Formula & Space group & Method & Cell volume V [Å³] & Number of atoms in the cell \\
\hline
YBaSi$_{4}$N$_{7}$ & P6$_{3}$mc, no. 186 & r2SCAN+rVV10 & 312.0 & 26 \\